{"compound": "Al2VF9", "space_group": "P-3m1", "method": "r²SCAN + SOC", "spin magnetisation [T]": 0.15}